## tetragonal Zn$_2$CdMgS$_4$ (space group I-42m)
PET-OMAD-S (machine-learned potential) results
volume of the unit cell: 341.0 Å³
number of atoms in the cell: 16

## Sc6NiTe2 (space group P-62m)
r²SCAN results
unit cell volume (9 atoms): 194.9 Å³

## tetragonal MnSrAsF (space group P4/nmm)
r²SCAN results
cell volume (8 atoms): 155.2 Å³
volume per atom: 19.40 Å³

## trigonal ordered Cd$_{0.5}$Mg$_{0.5}$Te (space group P3m1)
PBE+D3(BJ) results
unit cell volume: 134.3 Å³
number of atoms in the cell: 4
volume per atom: 33.57 Å³

## hexagonal Ta$_3$Sn$_5$O$_{12}$F (space group P6$_3$/m)
r²SCAN results
volume of the unit cell (42 atoms): 727.4 Å³
volume per atom: 17.32 Å³

## orthorhombic Zn$_2$HgSeS$_2$ (space group Cmc2$_1$)
r²SCAN+rVV10 results
unit cell volume (Z = 4): 532.6 Å³

## hexagonal InHf$_4$PC$_2$ (space group P-6m2)
r²SCAN+SOC results
cell volume V (8 atoms): 131.0 Å³

## orthorhombic Al$_2$TiO$_5$ (aluminum titanate) (space group Pnnm)
r²SCAN results
unit-cell volume: 374.0 Å³
number of formula units Z: 4
volume per atom: 11.69 Å³

## monoclinic Nb$_2$HfSi$_3$Ge$_3$ (space group C2)
HSE06 results
unit cell volume (Z = 2): 282.2 Å³

## rhombohedral SrBaNH (space group R3m)
r²SCAN+rVV10 results
cell volume (hexagonal axes, Z = 3): 256.4 Å³

## tetragonal RuBaGe (space group P4/nmm)
r²SCAN+rVV10 results
volume of the unit cell: 151.5 Å³
number of atoms in the cell: 6

## rock-salt sodium hydride
PBEsol+D3 results
unit cell volume: 106.1 Å³
number of formula units Z: 4
volume per atom: 13.26 Å³

## hexagonal La$_2$Ba$_3$Ge$_3$ (space group P6$_3$/mcm)
GGA-PBE results
unit cell volume: 564.8 Å³
number of formula units Z: 2

## tetragonal Ni$_{15}$HfSb$_4$ (space group P4/mmm)
r²SCAN results
cell volume V (20 atoms): 251.8 Å³

## trigonal chromium(III) sulfide
r²SCAN+rVV10 results
unit-cell volume (20 atoms): 338.6 Å³

## orthorhombic AuCoGe$_2$ (space group Pmn2$_1$)
GGA-PBE results
unit cell volume (8 atoms): 128.4 Å³

## ZrCoP2 (space group P4/nmm)
r²SCAN results
cell volume (Z = 2): 115.7 Å³

## In4PAsSb2 (space group Aem2)
MACE-MPA-0 (machine-learned potential) results
cell volume V: 1017 Å³
number of formula units Z: 4

## tetragonal Pt$_2$Mn (space group I4$_1$/amd)
MACE-MPA-0 (machine-learned potential) results
cell volume V: 367.3 Å³
number of formula units Z: 8

## CaMgGa (space group P-62m)
r²SCAN results
volume of the unit cell (9 atoms): 216.9 Å³

## tetragonal PdCeSb$_2$ (space group P4/nmm)
r²SCAN results
volume of the unit cell: 199.6 Å³
number of atoms in the cell: 8

## orthorhombic Zn$_4$HgS$_4$Se (space group Imm2)
optPBE-vdW results
conventional cell volume: 447.7 Å³
number of formula units Z: 2
volume per atom: 22.39 Å³

## trigonal Zn$_2$MgO$_3$ (space group P3m1)
MS-B86bl results
cell volume: 73.61 Å³
number of atoms in the cell: 6
volume per atom: 12.27 Å³

## La6WO12 (space group R-3)
HSE06 results
cell volume V (hexagonal axes, 57 atoms): 907.4 Å³

## RhCuAl4 (space group P3m1)
GGA-PBEsol results
unit-cell volume: 88.16 Å³
number of atoms in the cell: 6

## Zr3IrCu2Zn3 (space group P-62m)
BEEF-vdW results
cell volume V (Z = 1): 150.9 Å³

## orthorhombic Ni$_2$Fe (space group Cmcm)
r²SCAN results
unit-cell volume: 132.0 Å³
number of atoms in the cell: 12

## TiN (titanium nitride)
r²SCAN+rVV10 results
unit cell volume: 75.83 Å³
number of atoms in the cell: 8

## tetragonal Pb$_2$MgS$_2$Se (space group I4/mmm)
GGA-PBEsol results
cell volume V (Z = 2): 289.1 Å³

## monoclinic AuYSrS$_3$ (space group P2$_1$/m)
GGA-PBEsol results
cell volume: 271.9 Å³
number of atoms in the cell: 12

## MnP-type nickel monosilicide (space group Pnma)
SevenNet-l3i5 (machine-learned potential) results
volume of the conventional unit cell (Z = 4): 97.52 Å³

## orthorhombic IrMn$_2$ (space group Cmmm)
r²SCAN results
cell volume V: 165.5 Å³
number of atoms in the cell: 12